DFT results

monoclinic VCo2Ni3 (Cm) | r²SCAN (remark: doubtful; another spin order may be lower) | total magnetic moment 2.88 μB/formula unit
tetragonal SrSn3F8 (P4mm) | r2SCAN+rVV10 | total magnetic moment 0.00 μB/formula unit
Ta4Ni (I4/m) | PBE | total magnetic moment 0.00 μB/formula unit
tetragonal ScMn2Al5 (I4/mmm) | r²SCAN | total magnetic moment 0.00 μB/formula unit
cubic FeCo2Ga (Fm-3m) | OFR2 | total magnetic moment 5.02 μB/formula unit
Gd2CuO4 (I4/mmm) | r2SCAN0 (remark: in its own antiferromagnetic order) | total magnetic moment 0.00 μB/formula unit
La5Ni2Ga2Si4ClF (R3m) | r2SCAN+rVV10 | total magnetic moment 0.00 μB/formula unit
rhombohedral FrFeF6 (R-3) | r²SCAN (remark: other calculations of this phase find no net moment) | total magnetic moment 3.00 μB/formula unit
cubic NbRuCoGa (F-43m) | MS-PBEl (remark: other calculations of this phase find no net moment) | total magnetic moment 1.0 μB/formula unit
cubic TiCo2In (Fm-3m) | r2SCAN+rVV10 (remark: doubtful; other calculations of this phase find no net moment) | total magnetic moment 1.15 μB/formula unit
tetragonal ThRh2Zn2 (I4/mmm) | PBE | total magnetic moment 0.00 μB/formula unit
AgF4 (Cmc21) | PBE | total magnetic moment 0.00 μB/formula unit
rhombohedral InGeSe (R-3m) | vdW-DF-cx | total magnetic moment 0.00 μB/formula unit
monoclinic Cu2GaAlO4 (P2/m) | r²SCAN | total magnetic moment 0.00 μB/formula unit
tetragonal ScPt5Al2 (I4/mmm) | r²SCAN | total magnetic moment 0.00 μB/formula unit
V5AlC2 (Immm) | r²SCAN | total magnetic moment 0.00 μB/formula unit
rock-salt uranium monoxide | vdW-DF3-opt2 | total magnetic moment 1.9 μB/formula unit
trigonal Na3BaCaN (P3m1) | r²SCAN | total magnetic moment 0.00 μB/formula unit
hexagonal lithium iron arsenide (P-62m) | r²SCAN | total magnetic moment 0.00 μB/formula unit
stannite-type CuZn2GaS4 | r²SCAN | total magnetic moment 0.00 μB/formula unit
tetragonal cerium tetraboride (P4/mbm) | r2SCAN+rVV10 | total magnetic moment 0.17 μB/formula unit
triclinic YNiNbO5 (P-1) | r2SCAN+U (remark: the magnetic order is undecided) | total magnetic moment 1.00 μB/formula unit
HgAs2O6 (P-31m) | r2SCAN+rVV10 | total magnetic moment 0.00 μB/formula unit
RbMnC3N3 (Fm-3m) | MN15-L (remark: another spin order may be lower) | total magnetic moment 1.00 μB/formula unit
cubic Li16Cu32GaGe3Si12 (Im-3m) | PBEsol | total magnetic moment 0.00 μB/formula unit
cubic Pb2La2O7 (Fd-3m) | r²SCAN | total magnetic moment 0.00 μB/formula unit
hexagonal TmMn6Si6 (P6/mmm) | r²SCAN (remark: 4f moments left out) | total magnetic moment 0.00 μB/formula unit
cubic MgZn3S4 (P-43m) | r2SCAN+rVV10 | total magnetic moment 0.00 μB/formula unit
orthorhombic MnW3B8 (Fmmm) | HISS (remark: not the ground state) | total magnetic moment 4.72 μB/formula unit
tetragonal AlPaBr4Cl4 (I-4) | r²SCAN | total magnetic moment 0.00 μB/formula unit
Rb2NiCl5 (I4mm) | r2SCAN+SOC | total magnetic moment 1.00 μB/formula unit
Ba3Si2As4 (C2/c) | HSE06 | total magnetic moment 0.00 μB/formula unit